chalcopyrite copper aluminum telluride by AMSET without the carriers' screening of phonons (r2SCAN's bands fitted to HSE06's, with spin-orbit coupling) → thermoelectric power from AMSET for 10¹⁹ electrons/cm³ at 600 K -342 μV K⁻¹, polar optical phonon scattering rate of electrons in the pure crystal at 600 K 32.1 per ps, POP share of the total electron scattering rate at 600 K (pure crystal) 86 %